Calculated properties

r2SCAN+U run on orthorhombic YMnO3 (space group Pnma), (001) surface, on: anion finished: adsorption energy of atomic hydrogen on a surface anion = -0.82 eV